Computed values

1. CdZnSn2Sb4 (space group I-4), 119Sn Mössbauer spectrum: r2SCAN+rVV10 mean isomer shift against CaSnO3 or SnO2 1.97 mm/s
2. Sr3Ni2Sn3 (space group C2/m), 119Sn Mössbauer spectrum: DFT (r2SCAN) mean isomer shift against CaSnO3 or SnO2 2.04 mm/s
3. Sr$_2$MgZn$_2$Sn$_2$(PO$_4$)$_4$ (space group P1), recoil-free γ-ray resonance absorption by tin-119: DFT (r2SCAN) mean isomer shift against CaSnO3 or SnO2 3.22 mm/s
4. NiAu2Sn4 (space group R-3m), 119Sn Mössbauer spectrum: DFT (r2SCAN) mean isomer shift against CaSnO3 or SnO2 2.29 mm/s